Task: estimate the r²SCAN+rVV10 result for C6H13Cl2CoN5O4 (space group P-1).
Answer: number of 2p electrons per nitrogen atom in filled states 3.2, barycentre of the filled part of the N 2p band referenced to the valence band edge E_v -5.74 eV, number of 1s electrons per hydrogen atom in filled states 0.5, barycentre of the filled part of the H 1s band referenced to the valence band edge E_v -7.85 eV, number of 3p electrons per chlorine atom in filled states 5.7 and barycentre of the filled part of the Cl 3p band referenced to the valence band edge E_v -2.31 eV

Task: estimate the SevenNet-0 (machine-learned potential) result for TiNi2 (space group Cmcm, orthorhombic) (-1% uniaxial deformation along [010]) (remark: without LO-TO splitting).
Answer: ω_max(Γ) 275 1/cm

Q: What does r²SCAN+rVV10 give for the interface between Al (001) and TiO2 (101) (rutile structure)?
A: The interface spacing is 1.25 angstrom.

Q: What does r²SCAN give for Yb2FeC4 (space group Ibam, orthorhombic)?
A: The volume per atom is 12.9 Å^3/atom.

Q: What does r²SCAN give for Cr2GaC (space group P6_3/mmc, hexagonal)?
A: The mean net atomic charge of Cr from Bader analysis is 1.03 e, the mean net atomic charge of Ga from Bader analysis is -0.47 e and the mean net atomic charge of C from Bader analysis is -1.59 e.

Task: estimate the r²SCAN+U result for Y2NiB4O10 (space group P2_1/c, monoclinic) (at T = 600 K).
Answer: median mean free path of heat-carrying phonons 26 nm, median group velocity of heat-carrying phonons 4.5 km s⁻¹ and median heat-carrier lifetime 6.0 ps

Q: What does r²SCAN give for PdGaF6 (space group P-1, triclinic)?
A: The volume per atom is 12.1 Å^3/atom.

Task: estimate the r²SCAN with HSE06 band edges result for interstitial H in Na5Hf2F13 (space group C2/m, monoclinic).
Answer: (+1/-1) defect level above the top of the valence band 5.89 eV and (+1/-1) defect level below the bottom of the conduction band 3.13 eV

Q: What does r²SCAN give for Ca2Ni17 (space group R-3m)?
A: The principal component of the electric field gradient at the calcium site is 1.11 ×10²¹ V/m², the electric field gradient asymmetry η at the calcium nucleus is 0.00, the size of the Ca NMR quadrupolar coupling C_Q is 1.10 MHz and the highest NQR transition frequency for Ca is 0.235 MHz.

Q: What does r²SCAN+U give for Cs2NiPuO6 (space group C2/m)?
A: The effective DOS N_v (T = 300 K) is 3.7e+20 per cm³, the separation of the two highest valence bands in the VBM spin channel is 0.10 eV and the energy distance to the opposite-spin VBM is 0.10 eV.

Q: What does HSE06 give for the Se vacancy in AgZn2GaSe4 (space group I-42m, tetragonal)?
A: The (+2/0) defect level above the top of the valence band is 0.87 eV and the (+2/0) defect level below the bottom of the conduction band is 0.96 eV.

Q: What does HSE06 give for Cs2PbZn2O4 (space group C2/m)?
A: The computed energy gap is 2.73 eV.